SnBa5Te6 in C2/m, monoclinic, Sb dopant on a Sn site, in the growth that favours it most; r2SCAN+rVV10 with HSE06 band edges (remark: further charges may be stable); formation energy in the +1 charge state with the Fermi level at the valence band maximum: -0.66 eV; formation energy in the -1 charge state with the Fermi level at the valence band maximum: 2.66 eV; formation energy in the -2 charge state with the Fermi level at the valence band maximum: 4.64 eV; formation energy in the -3 charge state with the Fermi level at the valence band maximum: 6.65 eV